Simulation summary

r2SCAN+U run on SrAg2MnV2O8 in C2/c, (001) surface, ending in half a plane of SrO2 over V, from the bulk band edges finished: surface electron affinity (EA) = 2.67 eV